{"compound": "Pr12Pt7In", "space_group": "I4/mcm", "method": "r2SCAN meta-GGA", "total DOS at the Fermi energy calculated with SOC [per eV per atom]": 0.65}